## Cu₄Si₂SeS₅ [No. 8]
PET-OMAD-S (machine-learned potential) results
unit cell volume (24 atoms): 421.7 Å³

## tetragonal CsO₂
PBEsol results
unit-cell volume: 133.3 Å³
number of atoms in the cell: 6